DFT results

At the r²SCAN level, RuMgNd2O6 (space group P21/c, monoclinic) shows a shortest Ru–O bond length of 1.98 Å, a shortest Mg–O bond length of 2.04 Å and a shortest Nd–O bond length of 2.36 Å.